First-principles data

At the r2SCAN+rVV10 level, Tl2HBr3 in C2/c shows a splitting of the top two valence bands of 0.23 eV.
At the r2SCAN+rVV10 level, NaKCsSb in P-3m1 shows a splitting of the top two valence bands of 0.00 eV.